Calculated properties

| Compound | Symmetry | Functional | μ_spin(Mn) [μB] | experiment |
|---|---|---|---|---|
| CaMn2O4 | Pbcm | PBE0 | 3.26 | ordered moment 3.6 μB (orthorhombic, for Mn, 4.2 K) |